First-principles data

Crystal & Space group & Functional & Result \\
\hline
AgPuO4 & C2/m & r²SCAN+U & Ag 4d PDOS per atom integrated over occupied states 9.5; band center ε_4d − E$_{F}$ of occupied Ag states -2.85 eV; Pu 6d PDOS per atom integrated over occupied states 1.5; band center ε_6d − E$_{F}$ of occupied Pu states -4.30 eV; Pu 5f PDOS per atom integrated over occupied states 4.8; band center ε_5f − E$_{F}$ of occupied Pu states -2.48 eV \\
Rb3Sc2TiSe6 & C2/m & r²SCAN+rVV10 & Rb 4p PDOS per atom integrated over occupied states 6.0; band center ε_4p − E$_{VBM}$ of occupied Rb states -12.00 eV; Sc 3d PDOS per atom integrated over occupied states 1.6; Ti 3d PDOS per atom integrated over occupied states 2.6; band center ε_3d − E$_{VBM}$ of occupied Ti states -2.19 eV; Se 4p PDOS per atom integrated over occupied states 4.9 \\